crystal  symmetry  method  μ_e in the photovoltaic cell [cm²/Vs]  μ_p in the cell [cm²/Vs]
KSi3As3  No. 55  AMSET (on r²SCAN's bands)  55.8  2.3